First-principles data

Q: What does PET-OMAD-S (machine-learned potential) give for VFe2Al (space group Fm-3m) (remark: without LO-TO splitting)?
A: The highest zone-center phonon is 386 cm⁻¹.